Computed values

Ba<sub>2</sub>Cs<sub>3</sub>S<sub>6</sub>U [C2/m] by r²SCAN+rVV10 shifted to the HSE06 gap → refractive index at 589 nm (perpendicular to the ab plane) 2.10, refractive index at 589 nm (along b) 2.15, refractive index at 589 nm (along a) 2.15
barium zincate (BaZnO<sub>2</sub>) [Pna2<sub>1</sub>] by r2SCAN → electron mass (along a) 0.33 m_e, electron mass (along b) 0.40 m_e, electron mass (along c) 0.44 m_e
tetragonal TiAlN<sub>2</sub>(001) [rock salt (100)] contact to spinel ZnCr<sub>2</sub>O<sub>4</sub>(100) by r²SCAN+rVV10 with HSE06 band edges (remark: this method failed a lab check: a barrier's change between two metals on one substrate) → electron barrier 2.45 eV, hole barrier 1.80 eV
P [Amm2] by r²SCAN+rVV10 → elastic constant (C44) 14.4 GPa, elastic constant (C55) 7.0 GPa, elastic constant (C66) 12.5 GPa
K<sub>4</sub>P<sub>2</sub>Zn [R-3m] by r²SCAN+rVV10 → field gradient Vzz (Zn) -17.2 ×10²¹ V/m², field gradient's asymmetry (Zn) 0.00, quadrupole coupling size (Zn) 50.8 MHz, highest NQR line (Zn) 15.2 MHz, field gradient Vzz (P) 1.99 ×10²¹ V/m², field gradient's asymmetry (P) 0.00
AsFrZn [P6<sub>3</sub>/mmc], neutral lithium interstitial defect (Li<sub>i</sub>), 24 atoms per supercell, pure elements as reference by r2SCAN → formation energy 1.58 eV
O<sub>7</sub>Sc<sub>3</sub>V [C222<sub>1</sub>] by r²SCAN shifted to the HSE06 gap → refractive index at long wavelengths 2.31, electronic permittivity 5.33, refractive index at 589 nm 2.43, birefringence at long wavelengths 0.094, birefringence at 589 nm 0.100, Abbe number 13
ordered NiTe<sub>0.5</sub>Se<sub>1.5</sub> [C2/m] by PBEsol+DMFT → largest lasting moment of a d shell in the paramagnet 0.096 μB, largest instantaneous moment of a d shell 1.066 μB, mass enhancement of the quasiparticles 1.164